Computed values

Q: What does DFT-r2SCAN give for the (01-12) surface plane of Chevrel-phase Mo3Te4 (outermost layer Te, subsurface half a plane of Te and Mo)?
A: The mean of the two principal surface stresses (tension positive) is 0.3 N/m.

Task: estimate the r²SCAN+rVV10 result for the (100) surface plane of orthorhombic SnCu2BaSe4 (Ama2, #40) (outermost layer half a plane of Ba, subsurface Se).
Answer: mean of the two principal surface stresses (tension positive) 0.2 N/m

Q: What does DFT-r2SCAN give for the (100) surface plane of A15 W (outermost layer half a plane of W, subsurface 3 W)?
A: The mean of the two principal surface stresses (tension positive) is 3.5 N/m.

Task: estimate the DFT-r2SCAN result for the (10-11) surface of InMo6S8 (R-3) (ending in half a plane of In over S).
Answer: mean of the two principal surface stresses (tension positive) 0.0 N/m

Q: What does DFT-r2SCAN give for the (100) surface plane of orthorhombic MnLaN2 (Pmmn, #59) (outermost layer MnLaN2, subsurface MnLaN2)?
A: The mean of the two principal surface stresses (tension positive) is 0.7 N/m.

Task: estimate the DFT-r2SCAN result for the (103) surface of CeIr2Si2 (I4/mmm) (ending in Ir over Si, pattern: 1 of 2 that end so).
Answer: mean of the two principal surface stresses (tension positive) -1.2 N/m

Q: What does r²SCAN+rVV10 give for the (40-1) surface of Cr2TiTe6 (C2/m) (ending in Te over Te, Cr, Te and Ti)?
A: The mean of the two principal surface stresses (tension positive) is 0.4 N/m.

Q: What does r²SCAN+rVV10 give for the (111) surface plane of monoclinic TeSe2 (C2/m, #12) (outermost layer half a plane of TeSe2, subsurface TeSe2)?
A: The mean of the two principal surface stresses (tension positive) is -0.2 N/m.